DFT results

r2SCAN predicts that La2MgTiO6 in C2/m has a nearest neighbours (Ti–O) of 1.95 Å, a nearest neighbours (Mg–O) of 2.05 Å and a nearest neighbours (La–O) of 2.37 Å. r2SCAN gives Y3Ag in P4/mmm a nearest neighbours (Y–Ag) of 3.14 Å and a nearest neighbours (Y–Y) of 3.60 Å. r2SCAN predicts that NbRuPt in No. 63 has a nearest neighbours (Nb–Ru) of 2.64 Å and a nearest neighbours (Pt–Pt) of 2.76 Å. r2SCAN gives NiPtCu2 in No. 12 a nearest neighbours (Cu–Cu) of 2.50 Å, a nearest neighbours (Ni–Cu) of 2.54 Å and a nearest neighbours (Ni–Pt) of 2.57 Å. r2SCAN gives CaCu6O8 in No. 225 a nearest neighbours (Cu–O) of 1.90 Å and a nearest neighbours (Ca–O) of 2.31 Å. r2SCAN+rVV10 gives Ca4PS2 in Cmcm a nearest neighbours (Ca–S) of 2.75 Å and a nearest neighbours (Ca–P) of 2.88 Å. r2SCAN predicts that FeNi4Zn3 in No. 123 has a nearest neighbours (Fe–Ni) of 2.46 Å and a nearest neighbours (Ni–Zn) of 2.48 Å. r2SCAN gives SrPd3AgIn in No. 187 a nearest neighbours (Pd–Ag) of 2.71 Å, a nearest neighbours (Pd–In) of 2.72 Å and a nearest neighbours (Sr–In) of 3.32 Å. r2SCAN predicts that D022 zirconium trialuminide has a nearest neighbours (Al–Al) of 2.79 Å and a nearest neighbours (Zr–Al) of 2.79 Å. r2SCAN predicts that CaHg2 in P6/mmm has a nearest neighbours (Hg–Hg) of 2.85 Å and a nearest neighbours (Ca–Hg) of 3.37 Å. r2SCAN predicts that CuAuSb2 in No. 38 has a nearest neighbours (Cu–Au) of 2.67 Å and a nearest neighbours (Cu–Sb) of 2.70 Å. r2SCAN gives TiTa2Pt in No. 40 a nearest neighbours (Ti–Ta) of 2.54 Å, a nearest neighbours (Ta–Ta) of 2.57 Å and a nearest neighbours (Ti–Pt) of 2.83 Å. r2SCAN+rVV10 gives SrAgBiCl6 in No. 163 a nearest neighbours (Bi–Cl) of 2.72 Å, a nearest neighbours (Ag–Cl) of 2.76 Å and a nearest neighbours (Sr–Cl) of 2.88 Å. r2SCAN+U predicts that RbTl2V3F12 in No. 166 has a nearest neighbours (V–F) of 1.89 Å, a nearest neighbours (Tl–F) of 2.57 Å and a nearest neighbours (Rb–F) of 2.80 Å. r2SCAN+rVV10 gives Te2SO7 in Pmn21 a nearest neighbours (S–O) of 1.46 Å and a nearest neighbours (Te–O) of 1.93 Å. r2SCAN gives Cs4CdU3O12 in No. 229 a nearest neighbours (U–O) of 1.95 Å, a nearest neighbours (Cd–O) of 2.44 Å and a nearest neighbours (Cs–O) of 3.11 Å.